1. Al$_3$Mg$_2$Pd (space group P6$_3$/mmc, hexagonal): r2SCAN number of 4d electrons per palladium atom in filled states 9.4, occupied Pd 4d band centre relative to E$_F$ -4.12 eV, number of 3p electrons per aluminum atom in filled states 2.8, occupied Al 3p band centre relative to E$_F$ -3.64 eV
2. BaCu$_2$Se$_2$ (space group I4$_1$/amd, tetragonal): r2SCAN density 5.010 g/cm3, mean nearest-neighbour (NN) spacing 2.465 angstrom, cell parameter a 6.598 angstrom, unit-cell parameter c 12.86 angstrom, average of the 2 shortest interatomic distances from the Se site 2.263 angstrom
3. Y4Bi3Sb (space group P2/c): r²SCAN+rVV10 calculated band gap 0.0 eV
4. Se (space group P3$_2$21, trigonal): r²SCAN+rVV10 single-crystal elastic constant C11 21.7 GPa, single-crystal elastic constant C12 8.8 GPa, single-crystal elastic constant C13 7.4 GPa, single-crystal elastic constant C33 81.7 GPa, single-crystal elastic constant C44 7.4 GPa, single-crystal elastic constant C14 -3.4 GPa